DFT results

According to r²SCAN with HSE06 band edges, Y on Ge's site in zinc-blende GeSi (F-43m) (in the growth that favours it most) has a formation energy with Fermi level in mid gap of 4.01 eV.
According to r2SCAN, monoclinic AlCuLa2 (P21/m) has a states at the Fermi level per eV per atom of its element (La 5d) of 0.64, a states at the Fermi level per eV per atom of its element (La 4f) of 0.065, a states at the Fermi level per eV per atom of its element (Cu 3d) of 0.060 and a states at the Fermi level per eV per atom of its element (Al 3p) of 0.33.
At the r2SCAN level, B2 CuSc (Pm-3m) shows a phonon energy below which half of the resistivity at 77 K lies of 8.0 meV.
According to r²SCAN+rVV10, tetragonal BrCl5Cs2Os (I4mm) has a quadrupole coupling size (Br) of 276 MHz and a highest NQR line (Br) of 138 MHz.
According to r2SCAN, monoclinic AuCuS2Se2 (P21/m) (T/K = 300) has a lattice thermal conductivity of 5.0 W/(m K), an isotopically pure lattice thermal conductivity of 5.0 W/(m K), a lattice thermal conductivity in 100 nm grains of 2.8 W/(m K), a lattice thermal diffusivity of 2.8 mm²/s, an isochoric heat capacity of 1.81 MJ/(m³ K) and a heat capacity weighted anharmonic linewidth percent of frequency of 1.8.
At the r²SCAN+U level, rhombohedral Co2GeO4 (R-3m) (T/K = 600) shows a lattice thermal conductivity (a) of 10 W/(m K), a lattice thermal conductivity (b) of 10 W/(m K) and a lattice thermal conductivity (c) of 11 W/(m K).
According to GAM, LiSrSb (P4/nmm) has a bulk modulus of 28 GPa.
According to r2SCAN, rhombohedral Ag6Al (R-3) has a mean interband ε2 from 800 to 2500 nm of 25.
According to r²SCAN+U, tetragonal ordered NpOBr0.5Cl0.5 (P4mm) has a quadrupole coupling size (Br) of 6.81 MHz, a highest NQR line (Br) of 3.81 MHz, a field gradient Vzz (Cl) of -2.27 ×10²¹ V/m², a field gradient's asymmetry (Cl) of 0.04, a quadrupole coupling size (Cl) of 4.48 MHz and a highest NQR line (Cl) of 2.24 MHz.
According to r2SCAN, CsNpTaO6 (Imma) has an electron mass (along b) of 2.1 m_e, an electron mass (along c) of 4.9 m_e and an electron mass (along a) of 8.0 m_e.
At the r2SCAN level, tetragonal BaGe3Pd (I4mm) shows a vibrational free energy (50 K) of 23 meV/atom, a vibrational free energy (100 K) of 17 meV/atom, a vibrational free energy (200 K) of -7 meV/atom, a vibrational free energy (298 K) of -42 meV/atom, a vibrational free energy (600 K) of -196 meV/atom and a vibrational free energy (1000 K) of -459 meV/atom.
According to r2SCAN, MnP-type GePt (Pnma) has a thermal expansion at 300 K (a) of 10.0 ppm/K, a thermal expansion at 300 K (b) of 9.4 ppm/K and a thermal expansion at 300 K (c) of 16.3 ppm/K.
At the r2SCAN level, LaMnRuC2 (I-4m2) shows a log moment slope with log volume of 0.75 and a hydrostatic bulk modulus of 147 GPa.
At the r2SCAN level, monoclinic CaSnSr (P21/m) shows a bulk over shear modulus of 1.43, a longitudinal sound speed of 4.01 km/s, a transverse sound speed of 2.41 km/s, a mean sound speed of 2.67 km/s, a Debye temperature of 242 K and a minimum lattice thermal conductivity of 0.46 W/(m K).
According to r2SCAN, rhombohedral CaF6Na2Pb (R3) has an electron effective mass of 1.00 m_e.
At the r²SCAN+rVV10 level, Cs3LaNp2Te6 (C2/m) shows a distance to the next valence band of its spin of 0.08 eV.